Calculated properties

Formula	Symmetry	System	Functional	Remark	Result
triclinic C10H20MgO12	P-1, #2	pressurized to 1 GPa	HLE17	doubtful	hole mass (harmonic mean over directions) 5.544 m_e
tetragonal In1 Ir4 Sn3 Sr2	P-4m2, #115	-	r²SCAN	-	states at the Fermi level 0.43 per eV per atom
monoclinic As2 Hf2 O12 S1	Cc, #9	(010) surface plane, terminated by half a plane of Hf over O, 3 O, 2 O, 2 O, AsS, 3 O and O, from the bulk band edges	HSE	-	surface ionization energy 9.30 eV
SrZn2P2	P-3m1	-	r²SCAN	-	bulk modulus 70 GPa
orthorhombic C3 Nb2 Sc1	Pnma, #62	-	r²SCAN	-	plasma frequency 4.04 eV; rms Fermi velocity 5.60 ×10⁵ m/s; resistivity times mean free path 17.6 ×10⁻¹⁶ Ω m²; lowest plasma frequency 3.45 eV; highest plasma frequency 4.56 eV; resistivity times mean free path along best axis 13.9 ×10⁻¹⁶ Ω m²
NaLaHf2O6	P4/mmm	-	MACE-MPA-0 (machine-learned potential)	without LO-TO splitting	highest zone-center phonon 789 cm⁻¹
rhombohedral Cs4 I8 Rb3 Tl1	R-3m, #166	-	r2SCAN+rVV10	-	energy above hull 29 meV/atom; cohesive energy 2.83 eV/atom; density 4.05 g/cm³; formation energy with spin-orbit coupling -1.582 eV/atom
YAlC	Cmcm	(001) surface, ending in YAlC over YAlC	r2SCAN+rVV10	-	outer atoms move out from slab middle (Y) -0.01 Å; outer atoms move out from slab middle (Al) -0.05 Å; outer atoms move out from slab middle (C) -0.03 Å
Tl2CdGeSe4	I-42m	-	r2SCAN+rVV10	-	electron effective mass 0.56 electron masses
langasite-type La3Ga5SnO14	-	hole transport	r2SCAN+SOC	-	Seebeck coefficient at 600 K (doping 1e+18 per cm³) 807 μV/K; Seebeck coefficient at 600 K (doping 1e+19 per cm³) 608 μV/K; Seebeck coefficient at 600 K (doping 1e+20 per cm³) 410 μV/K; Seebeck coefficient at 600 K (doping 1e+21 per cm³) 214 μV/K
stannite copper cadmium tin selenide	I-42m, #121	-	r²SCAN	-	vibrational free energy (50 K) 23 meV/atom; vibrational free energy (100 K) 17 meV/atom; vibrational free energy (200 K) -8 meV/atom; vibrational free energy (298 K) -44 meV/atom; vibrational free energy (600 K) -200 meV/atom; vibrational free energy (1000 K) -466 meV/atom
tetragonal La4 P3 Se1	I4/mmm, #139	lattice parameters set to Y4P3Se values	r²SCAN	-	mean distance to the nearest neighbour 2.830 Å; mean distance from the La site to its 6 nearest neighbours 2.848 Å
orthorhombic Mo1 Nb1 O4	Pca21, #29	-	r2SCAN+U	-	bulk modulus 169 GPa
monoclinic Cr2 F8 Mn1 Zn1	C2/m, #12	-	r2SCAN+U	-	calculated least direct gap slope with log volume 1.22 eV; log moment slope with log volume 0.07; hydrostatic bulk modulus 91.7 GPa
TiV2	I4/mmm	(110) surface	r²SCAN	-	surface energy 2.28 J/m²
monoclinic Al2 As4 Sr3	C2/c, #15	vacant Sr site, 8f position, fractional coordinates 0.12, 0.37, 0.54, synthesis conditions most favouring the defect	r2SCAN+rVV10 with HSE06 band edges	further charges may be stable	formation energy with Fermi level in mid gap 0.72 eV
monoclinic Cr2 Te6 Ti1	C2/m, #12	-	HSE	-	calculated band gap 0.00 eV
triclinic C19H12Cl2N2O4	P-1, #2	-	r2SCAN+rVV10	-	mean Bader basin volume (C) 10.1 Å³; mean Bader basin volume (H) 5.8 Å³; mean Bader basin volume (O) 16.1 Å³; mean Bader basin volume (N) 11.3 Å³; mean Bader basin volume (Cl) 30.4 Å³
monoclinic Bi4 Mg1 O9	P2/c, #13	-	HSE	-	electronic permittivity 5.24; refractive index 2.29; birefringence 0.170; reflectance below the gap 0.154; electronic polarisability 27.8 Å³ per formula unit
tetragonal F1 Li1 Nb2 O6 Sr1	I-4m2, #119	-	r²SCAN	-	energy above hull 41 meV/atom; cohesive energy 6.20 eV/atom; density 4.41 g/cm³
layered perovskite lanthanum dititanate	P21, #4	native Ti interstitial, in the growth environment that most promotes this defect	r2SCAN with HSE06 band edges	further charges may be stable	formation energy with Fermi level in mid gap -4.77 eV
RbMgAlSb2	C2/m	-	HSE	-	calculated least direct gap 1.39 eV; calculated band gap with spin-orbit coupling 1.15 eV; calculated least direct gap with spin-orbit coupling 1.22 eV
Fe14CoPt	Pm-3m	neutral Fe vacancy (site 1 of 3), 32-atom cell	r²SCAN	-	mean outward shift of the defect site's first shell of neighbours -0.092 Å; largest shift of a host atom 0.092 Å
orthorhombic Bi2 Ge2 Y5	Cmce, #64	-	r2SCAN+rVV10	-	states at the Fermi level 0.67 per eV per atom